Computed values

orthorhombic MnGeS3 (C2221, No. 20) | PET-OMat, harmonic, at constant volume, on a structure that the potential relaxed and DFT didn't | harmonic heat capacity at 298 K by a learned potential: 112.5 J/(mol K)
Ba2SnGeO6 (P212121) | PET-MAD, harmonic, at constant volume, on a structure that the potential relaxed and DFT didn't | harmonic heat capacity at 298 K by a learned potential: 198 J/(mol K)
monoclinic Ti2Ni3As4 (P21/m, No. 11) | PET-MAD, harmonic, at constant volume, on a structure that the potential relaxed and DFT didn't | harmonic heat capacity at 298 K by a learned potential: 208.8 J/(mol K)
orthorhombic ordered NiSb0.5P0.5 (Pnma, No. 62) | PET-MAD, harmonic, at constant volume, on a structure that the potential relaxed and DFT didn't | harmonic heat capacity at 298 K by a learned potential: 45.8 J/(mol K)
tetragonal Mn3InAl5 (P4/nmm, No. 129), element: In | PET-OMat, harmonic, at constant volume, on a structure that the potential relaxed and DFT didn't | harmonic heat capacity at 298 K by a learned potential: 201.6 J/(mol K)
Ta4B3 (Cmcm) | PET-MAD, harmonic, at constant volume, on a structure that the potential relaxed and DFT didn't | harmonic heat capacity at 298 K by a learned potential: 136.5 J/(mol K)
monoclinic WCu3As4 (Cm, No. 8) | PET-MAD, harmonic, at constant volume, on a structure that the potential relaxed and DFT didn't | harmonic heat capacity at 298 K by a learned potential: 188.8 J/(mol K)
tetragonal Mo8Si15As (P4mm, No. 99) | a learned potential, harmonic, at constant volume, without any electrons' part, on a structure that the potential relaxed and DFT didn't | harmonic heat capacity at 298 K by a learned potential: 511 J/(mol K)
KMnAsO4 (R-3) | a learned potential, harmonic, at constant volume, on a structure that the potential relaxed and DFT didn't | harmonic heat capacity at 298 K by a learned potential: 134.4 J/(mol K)
monoclinic CuNb7S16 (P2/c, No. 13) | a learned potential, harmonic, at constant volume, without any electrons' part, on a structure that the potential relaxed and DFT didn't | harmonic heat capacity at 298 K by a learned potential: 523 J/(mol K)
monoclinic BaMgSn2Se6 (C2/c, No. 15) | PET-MAD, harmonic, at constant volume, on a structure that the potential relaxed and DFT didn't | harmonic heat capacity at 298 K by a learned potential: 239 J/(mol K)
Au2GaSi2 (P21/m) | PET-MAD, harmonic, at constant volume, on a structure that the potential relaxed and DFT didn't | harmonic heat capacity at 298 K by a learned potential: 112.5 J/(mol K)
tetragonal TiTa2AgZnSn2Ge (I4, No. 79) | PET-OMat, harmonic, at constant volume, on a structure that the potential relaxed and DFT didn't | harmonic heat capacity at 298 K by a learned potential: 191.2 J/(mol K)
monoclinic SrMnGeO5 (C2/c, No. 15) | PET-OMat, harmonic, at constant volume, on a structure that the potential relaxed and DFT didn't | harmonic heat capacity at 298 K by a learned potential: 152.8 J/(mol K)
tetragonal ordered Hf0.5Zr2.5Zn2 (P4/mmm, No. 123) | a learned potential, harmonic, at constant volume, without any electrons' part, on a structure that the potential relaxed and DFT didn't | harmonic heat capacity at 298 K by a learned potential: 119.0 J/(mol K)
orthorhombic Nd2PdPb (Pnma, No. 62) | PET-OMat, harmonic, at constant volume, on a structure that the potential relaxed and DFT didn't | harmonic heat capacity at 298 K by a learned potential: 98.0 J/(mol K)
Hf3ZrC2 (R-3m), element: Hf | a learned potential, harmonic, at constant volume, without any electrons' part, on a structure that the potential relaxed and DFT didn't | harmonic heat capacity at 298 K by a learned potential: 122.4 J/(mol K)
orthorhombic Y2Ni2O5 (Pmc21, No. 26) | PET-OMat, harmonic, at constant volume, on a structure that the potential relaxed and DFT didn't | harmonic heat capacity at 298 K by a learned potential: 186.3 J/(mol K)
tetragonal CuMnInSe3 (P-4, No. 81) | a learned potential, harmonic, at constant volume, without any electrons' part, on a structure that the potential relaxed and DFT didn't | harmonic heat capacity at 298 K by a learned potential: 142.2 J/(mol K)
orthorhombic InZr3N5 (Cmcm, No. 63) | PET-MAD, harmonic, at constant volume, on a structure that the potential relaxed and DFT didn't | harmonic heat capacity at 298 K by a learned potential: 173.7 J/(mol K)
orthorhombic BaMnSbSe4 (Pnnm, No. 58) | PET-OMat, harmonic, at constant volume, on a structure that the potential relaxed and DFT didn't | harmonic heat capacity at 298 K by a learned potential: 169.4 J/(mol K)
Ti2CN4 (Pnma) | PET-MAD, harmonic, at constant volume, on a structure that the potential relaxed and DFT didn't | harmonic heat capacity at 298 K by a learned potential: 107.8 J/(mol K)
orthorhombic MgFeGa (Cmcm, No. 63) | PET-OMat, harmonic, at constant volume, on a structure that the potential relaxed and DFT didn't | harmonic heat capacity at 298 K by a learned potential: 69.9 J/(mol K)
BaTi2Se5 (P21/m) | PET-MAD, harmonic, at constant volume, on a structure that the potential relaxed and DFT didn't | harmonic heat capacity at 298 K by a learned potential: 190.4 J/(mol K)